First-principles data

Calculations on substitutional Sn on the Bi site (Sn(Bi)) in CuBiO2 (space group P21/m) (in the growth that favours it most) with r2SCAN+rVV10 with HSE06 band edges yield an E_f(q = +1, EF = E_VBM) of 0.74 eV, an E_f(q = 0, EF = E_VBM) of 1.88 eV and an E_f(q = -1, EF = E_VBM) of 3.07 eV.